Simulation summary

r2SCAN predicts that vanadium on the aluminum site in a-LaAlO₃ (mean over sites, Fermi level at the valence band's top, against bcc V and fcc Al) (remark: the same calculation in HSE06 failed its lab check; a learned potential made the glass) has a defect formation enthalpy in charge state +2 of -1.62 eV, a defect formation enthalpy in charge state +1 of -0.22 eV, a defect formation enthalpy in charge state 0 of 2.18 eV and a defect formation enthalpy in charge state -1 of 5.84 eV.